VSi (space group Cmmm) | PBEsol | unit cell volume (4 atoms) 50.47 Å³
In₂SrO₄ (space group Cmcm) | SevenNet-l3i5 (machine-learned potential) | conventional cell volume 391.3 Å³ | number of formula units Z 4
InCuTeS (space group I2₁2₁2₁) | r²SCAN+rVV10 | cell volume V (16 atoms) 402.4 Å³
CaCo4 (space group I4/mmm) | PBE | cell volume V (10 atoms) 150.5 Å³